ScAu4In (C2/m, monoclinic); r2SCAN; 44 component of the elastic stiffness tensor in Voigt notation: 46.9 GPa; 55 component of the elastic stiffness tensor in Voigt notation: 31.8 GPa; 66 component of the elastic stiffness tensor in Voigt notation: 45.9 GPa; 15 component of the elastic stiffness tensor in Voigt notation: 12.9 GPa; 25 component of the elastic stiffness tensor in Voigt notation: -3.8 GPa; 35 component of the elastic stiffness tensor in Voigt notation: 16.3 GPa
lanthanum monogermanide (Cmcm, orthorhombic); r2SCAN; 11 component of the elastic stiffness tensor in Voigt notation: 108 GPa; 12 component of the elastic stiffness tensor in Voigt notation: 55.4 GPa; 13 component of the elastic stiffness tensor in Voigt notation: 46.7 GPa; 22 component of the elastic stiffness tensor in Voigt notation: 73.6 GPa; 23 component of the elastic stiffness tensor in Voigt notation: 44.5 GPa; 33 component of the elastic stiffness tensor in Voigt notation: 121 GPa
Cr3Pt12Al (P4/mmm, tetragonal); r2SCAN; 11 component of the elastic stiffness tensor in Voigt notation: 331 GPa; 12 component of the elastic stiffness tensor in Voigt notation: 197 GPa; 13 component of the elastic stiffness tensor in Voigt notation: 193 GPa; 33 component of the elastic stiffness tensor in Voigt notation: 336 GPa; 44 component of the elastic stiffness tensor in Voigt notation: 104 GPa; 66 component of the elastic stiffness tensor in Voigt notation: 106 GPa
VPd9Au2 (P4/mmm); r2SCAN; 11 component of the elastic stiffness tensor in Voigt notation: 214 GPa; 12 component of the elastic stiffness tensor in Voigt notation: 166 GPa; 13 component of the elastic stiffness tensor in Voigt notation: 156 GPa; 33 component of the elastic stiffness tensor in Voigt notation: 211 GPa; 44 component of the elastic stiffness tensor in Voigt notation: 75.0 GPa; 66 component of the elastic stiffness tensor in Voigt notation: 88.2 GPa
CaLaPt2Si2 (P-3m1, trigonal); r2SCAN; 11 component of the elastic stiffness tensor in Voigt notation: 177 GPa; 12 component of the elastic stiffness tensor in Voigt notation: 116 GPa; 13 component of the elastic stiffness tensor in Voigt notation: 62.5 GPa; 33 component of the elastic stiffness tensor in Voigt notation: 100 GPa; 44 component of the elastic stiffness tensor in Voigt notation: 34.4 GPa; 14 component of the elastic stiffness tensor in Voigt notation: -3.4 GPa
Mn2VSbO6 (P21/c, monoclinic); r2SCAN+U; 44 component of the elastic stiffness tensor in Voigt notation: 80.3 GPa; 55 component of the elastic stiffness tensor in Voigt notation: 78.8 GPa; 66 component of the elastic stiffness tensor in Voigt notation: 87.6 GPa; 15 component of the elastic stiffness tensor in Voigt notation: -0.2 GPa; 25 component of the elastic stiffness tensor in Voigt notation: -2.3 GPa; 35 component of the elastic stiffness tensor in Voigt notation: 2.3 GPa
YHfZn2 (P4/mmm); r2SCAN; 11 component of the elastic stiffness tensor in Voigt notation: 120 GPa; 12 component of the elastic stiffness tensor in Voigt notation: 79.1 GPa; 13 component of the elastic stiffness tensor in Voigt notation: 71.6 GPa; 33 component of the elastic stiffness tensor in Voigt notation: 133 GPa; 44 component of the elastic stiffness tensor in Voigt notation: 67.8 GPa; 66 component of the elastic stiffness tensor in Voigt notation: 73.8 GPa
La2Mg4RhPt (Amm2, orthorhombic); r2SCAN; 44 component of the elastic stiffness tensor in Voigt notation: 16.9 GPa; 55 component of the elastic stiffness tensor in Voigt notation: 33.1 GPa; 66 component of the elastic stiffness tensor in Voigt notation: 50.1 GPa